DFT results

1. Ga2Nb3 (P4/mbm, #127), spin-paired calculation: PBE formation enthalpy -0.4 eV per atom
2. Au5HCl4 (I4/mmm), at 3 GPa: B3LYP theoretical electronic band gap 1.3 eV